Ir6RhFe5 (Cmmm)
functional: r²SCAN
Bader volume averaged over Fe sites: 9.4 Å^3
Bader volume averaged over Rh sites: 13.6 Å^3
Bader volume averaged over Ir sites: 16.8 Å^3

Sr2Ni2GeN (Immm)
functional: r²SCAN
unscreened free-electron (Drude) plasma energy: 3.41 eV
smallest eigenvalue of the unscreened plasma frequency tensor: 1.11 eV
first (lowest) plasmon energy: 12.57 eV
solar absorptance at zero transmittance: 51 %
T_lum (film thickness 10 nm): 38 %
width of the energy range where the principal components of Re ε differ in sign: 0.41 eV